Computed values

Q: What does DFT (LDA) give for a (110)-oriented surface of YCuP in I4_1md, tetragonal (5.5 Å film) (remark: doubtful: it includes the strain energy of another functional's geometry)?
A: The specific surface energy is 1.60 J m⁻².

Task: estimate the r2SCAN with HSE06 band edges result for an O_i center in MgP2O6 in C2/c, monoclinic.
Answer: unpaired-spin count for q = +1 1, unpaired-spin count for q = 0 0.00 and unpaired-spin count for q = -2 0.00

Q: What does r2SCAN+rVV10 give for HgAs2S4 in C2/m?
A: The centroid of the occupied S 3p PDOS (E_VBM = 0) is -2.67 eV.

Task: estimate the PBEsol+DMFT at 600 K with a fixed double counting result for FeCo2Pd2Pt in Amm2.
Answer: share of the density of states projected onto magnetic ions at the poorer gap edge in dynamical mean-field theory (0 if there is no gap or a wide band sets it) 0.00 % and DMFT average long-lived local moment per Fe atom 2.81 μB

Task: estimate the HSE06+SOC result for electrons in half-Heusler MgCuSb in F-43m, cubic.
Answer: thermoelectric power at room temperature and a carrier density of 1e+18 cm⁻³ -1 μV K⁻¹, thermoelectric power at room temperature and a carrier density of 1e+19 cm⁻³ -1 μV K⁻¹, thermoelectric power at room temperature and a carrier density of 1e+20 cm⁻³ -2 μV K⁻¹ and thermoelectric power at room temperature and a carrier density of 1e+21 cm⁻³ -11 μV K⁻¹

Q: What does the Boltzmann equation for a metal (on r2SCAN's electron-phonon coupling, with PBEsol's spin-orbit correction) give for pyrite-type PtBi2 in Pa-3, cubic?
A: The electron λ_mfp (300 K, r2SCAN, any SOC correction applied) is 19.0 nm, the phonon contribution to the electrical resistivity at room temperature at the r2SCAN level, with any spin-orbit coupling (SOC) correction included is 36.18 μΩ-cm, the ρ(300 K) for 8 nm × 8 nm wire (r2SCAN, SOC-corrected where applicable) is 121.3 μΩ-cm, the Drude scattering time τ at room temperature is 31.3 fs, the ratio of worst-direction to best-direction resistivity in r2SCAN, after any SOC correction is 1.00 and the minimum over directions of the phonon-limited resistivity ρ at room temperature (r2SCAN, with SOC correction if any) is 36.18 μΩ-cm.

Q: What does DFT-r2SCAN give for Hf3Ru3Ge2Si in P-62m, hexagonal?
A: The small-sphere absorption in water over the 400–700 nm range is 10 μm²/μm³ and the small-sphere absorption in water over the 700–1350 nm range is 4.9 μm²/μm³.

Q: What does DFT-r2SCAN give for ZrPd2 in I4/mmm, tetragonal?
A: The mean Bader atomic volume of zirconium is 13.1 Å³ and the mean Bader atomic volume of palladium is 19.2 Å³.